With r2SCAN meta-GGA, we obtain for Cu5 U1 (No. 216) an energy above the hull (EAH) of 22 meV atom⁻¹, a crystal binding energy relative to isolated atoms of 4.13 eV atom⁻¹, a density of states at the Fermi level of 0.63 per eV per atom, a band-structure Sommerfeld coefficient γ_band of 8.94 mJ/(mol K²), a ρ_calc of 10.68 g/cm³ and a ΔH_f (incl. SOC) of 0.009 eV atom⁻¹. Measurements on it find a Sommerfeld coefficient of 85.8 mJ/(mol K²) and a density of 10.6 g/cm³.
With r2SCAN meta-GGA, we obtain for Au3 Ru1 Zn6 (No. 11) an energy above the hull (EAH) of 37 meV atom⁻¹, a crystal binding energy relative to isolated atoms of 2.71 eV atom⁻¹, a density of states at the Fermi level of 0.31 per eV per atom, a band-structure Sommerfeld coefficient γ_band of 7.2 mJ/(mol K²), a ρ_calc of 12.11 g/cm³ and a ΔH_f (incl. SOC) of -0.180 eV atom⁻¹.
With PBEsol+DMFT, we obtain for the (101) surface of Nb5Te4 (I4/m) (3.4 Å film) an electronic specific-heat coefficient γ of 18.198 mJ/(mol K²).
Calculations on amorphous scandium titanium zirconium lanthanum oxide (Ti/(Sc+Ti+Zr+La) = 0.27, Zr/(Sc+Ti+Zr+La) = 0.25, La/(Sc+Ti+Zr+La) = 0.19) with r²SCAN+rVV10 (remark: a learned potential made the glass) yield a phonon entropy S_ph (T = 300 K) of 2.32 k_B per atom and a zero-point energy per atom of 67.4 meV atom⁻¹.
With r2SCAN meta-GGA, we obtain for ScMn4Ge6 (I-42m) an energy above the hull (EAH) of 219 meV atom⁻¹, a crystal binding energy relative to isolated atoms of 3.72 eV atom⁻¹, a density of states at the Fermi level of 0.27 per eV per atom, a band-structure Sommerfeld coefficient γ_band of 7.2 mJ/(mol K²) and a ρ_calc of 6.55 g/cm³.
With r2SCAN meta-GGA, we obtain for Ag6MgF12 (R-3) a Cv (T = 50 K) of 133 J/(mol K), a Cv (T = 100 K) of 268 J/(mol K), a Cv (T = 200 K) of 391 J/(mol K), a Cv (T = 298 K) of 431 J/(mol K), a Cv (T = 600 K) of 462 J/(mol K) and a Cv (T = 1000 K) of 469 J/(mol K).
Calculations on lithium hydrogen selenite (LiHSeO3) (No. 19) with r2SCAN meta-GGA yield a vib. entropy (50 K) of 13.2 J/(mol K), a vib. entropy (100 K) of 36.0 J/(mol K), a vib. entropy (200 K) of 76.8 J/(mol K), a vib. entropy (298 K) of 111.0 J/(mol K), a vib. entropy (600 K) of 189.6 J/(mol K) and a vib. entropy (1000 K) of 256.2 J/(mol K).
Calculations on Al1 Mn3 V2 (No. 65) (+1.6% [100] uniaxial strain, lateral dimensions fixed) with PBEsol+DMFT yield an electronic specific-heat coefficient γ of 49.668 mJ/(mol K²).